Simulation summary

| Compound | Symmetry | System | Functional | Remark | Result |
|---|---|---|---|---|---|
| CaP2S6 | C2/c | T = 300 K | r²SCAN | - | lattice thermal conductivity 1.1 W/(m K); isotopically pure lattice thermal conductivity 1.1 W/(m K); lattice thermal conductivity in 100 nm grains 0.99 W/(m K); lattice thermal diffusivity 0.76 mm²/s; isochoric heat capacity 1.48 MJ/(m³ K); heat capacity weighted anharmonic linewidth percent of frequency 3.6 |
| LaPt2Al | Pnma | - | r²SCAN | - | mean Bader basin volume (La) 20.7 Å³; mean Bader basin volume (Pt) 28.0 Å³; mean Bader basin volume (Al) 6.4 Å³ |
| magnesium orthogermanate | Imma | oxygen interstitial | r2SCAN with HSE06 band edges | - | zero phonon line (hole capture at charge -2) 3.18 eV; relaxation energy (hole capture at charge -2) 1.51 eV; emission peak if radiative (hole capture at charge -2) 1.66 eV |
| Cs3SbF6 | R3 | - | HSE06 | - | theoretical least direct gap 5.96 eV; theoretical band gap with spin-orbit coupling 5.81 eV; theoretical least direct gap with spin-orbit coupling 5.92 eV |
| CaPt4Si2 | P42/mnm | - | r²SCAN | - | colour CIELAB (L*) 80; colour CIELAB (a*) -3; colour CIELAB (b*) 5; colour CIELAB (C*) 6 |
| CoPdSb2 | P-3m1 | double counting: fixed, bands: r2scan, kelvin: 600 | r2SCAN+DMFT at 600 K with a fixed double counting | - | magnetic ions' share of the states at the poorer edge of the gap by DMFT, taken as 0 if there is no gap or a wide band sets it 0.00 % |
| ordered ZnSe0.25S0.75 | P-43m | - | r²SCAN | - | electron-phonon coupling λ with 0.1 holes per atom in r2SCAN 0.20; logarithmic mean energy of the phonons that couple with 0.1 holes per atom in r2SCAN 14.4 meV; superconducting temperature by anisotropic theory with 0.1 holes per atom in r2SCAN 0.0 K; superconducting temperature with 0.1 holes per atom in r2SCAN 0.0 K |
| indium niobate | Pnc2 | neutral niobium interstitial, 24-atom supercell, elemental reference states | r²SCAN | - | defect formation energy 2.68 eV |
| LaBi3Te6 | P21/m | tellurium on the bismuth site, Wyckoff 2e, x = 0.96, y = 0.25, z = 0.7 | r2SCAN+rVV10 with HSE06 band edges | - | emission width at 300 K (hole capture at charge 0) 0.26 eV |
| CdHg2SeO6 | P-1 | - | HSE06 | - | theoretical band gap 2.80 eV |
| NaAg2SnF8 | P2/m | - | r2SCAN+rVV10 shifted to the HSE06 gap | - | theoretical onset above band gap 0.03 eV; onset of direct absorption at 10 per μm 1.22 eV |
| ordered Ta2Ge0.5Si0.5C | P-6m2 | - | r²SCAN | - | electrons per atom (filled shells, Ta 5d) 4.0; band centre from the Fermi level (filled shells, Ta 5d) -3.79 eV; electrons per atom (filled shells, Ge 4s) 1.4; band centre from the Fermi level (filled shells, Ge 4s) -9.36 eV; electrons per atom (filled shells, Ge 4p) 2.9; band centre from the Fermi level (filled shells, Ge 4p) -3.63 eV |
| CaAg2Se2 | P-3m1 | - | mBJ | - | theoretical band gap 1.62 eV |
| Sr2NiPdN | P4/mmm | - | r²SCAN | - | interband ε2 (0.5 eV) 22; interband ε2 (0.75 eV) 7.0; interband ε2 (1 eV) 9.8; interband ε2 (1.25 eV) 9.5; interband ε2 (1.5 eV) 11; interband ε2 (2 eV) 14 |
| MnPt5Cu4 | Pmma | - | r²SCAN | - | states at the Fermi level per eV per atom of its element (Mn 3d) 0.20; states at the Fermi level per eV per atom of its element (Pt 5d) 0.59; states at the Fermi level per eV per atom of its element (Cu 3d) 0.25 |
| Ba4As2Te | I41/amd | - | r2SCAN+rVV10 | has imaginary modes; without LO-TO splitting | top optical phonon 162 cm⁻¹ |
| MgAl2C2 (0001) (P-3m1) with a TiN (100) (Fm-3m) overlayer | - | - | r2SCAN+rVV10 | - | shortest distance across 2.03 Å; interface dipole -0.454 eV |
| Ce3Ga3Ge2O10S3 | P-62c | - | SCAN | - | spin moment of Ce 0.92 μB |
| holmium tetraboride | P4/mbm | - | r²SCAN | - | unscreened plasma energy of free electrons 3.43 eV; least unscreened plasma energy over polarisations 2.93 eV; lowest plasmon 2.34 eV; width of clear window above plasmon 0.00 eV; sunlight absorbed by an opaque piece 50 %; daylight through a 10 nm film 51 % |
| Al2O3 (100) (C2/m) with an YPd3 (100) (Pm-3m) overlayer | - | - | r2SCAN+rVV10 | - | shortest distance across 2.41 Å; interface dipole 1.05 eV |
| magnesium chromate | C2/m | - | r²SCAN | - | rms displacement along one axis at 298 K (Mg) 0.082 Å; rms displacement along one axis at 298 K (Cr) 0.076 Å; rms displacement along one axis at 298 K (O) 0.124 Å |
| Bi2Te2Se (0001) (R-3m) with a Sb2S3 (100) (Pnma) overlayer | - | - | r2SCAN+rVV10 | - | work of separation 0.222 J/m²; shortest distance across 3.55 Å; interface dipole 0.0700 eV |
| BaZnPF | P4/nmm | - | Boltzmann equation in r2SCAN | - | share of the lattice thermal conductivity that is tunnelling between modes at 300 K by the Boltzmann equation in r2SCAN 3.44 %; ratio of the best direction's lattice thermal conductivity to the worst's at 300 K by the Boltzmann equation in r2SCAN 1.41; lattice thermal conductivity in its worst direction at 300 K by the Boltzmann equation in r2SCAN 3.76 W/(m K); mean width of the phonons, as a share of their frequency, at 300 K by the Boltzmann equation in r2SCAN 2.51 %; mean lattice thermal conductivity in r2SCAN at 300 K 4.8 W/(m K) |
| Tl2HgSiSe4 | I-42m | - | r²SCAN | - | bulk modulus 29 GPa |